DFT results

Within r²SCAN+U, VP2O7 (Fdd2) is found to have an energy above hull of 28 meV/atom and a density of 2.91 g/cm³.